First-principles data

Crystal & Symmetry & Functional & Largest altermagnetic splitting [eV] & Mean altermagnetic splitting [eV] & Lead of the best altermagnetic order over the best other [meV per magnetic atom] \\
\hline
tephroite (manganese orthosilicate) & - & r²SCAN+U & 0.19 & 0.018 & 2.2 \\
Ti2RuO6 & P21/c & r²SCAN+U & 0.37 & 0.080 & 0.0 \\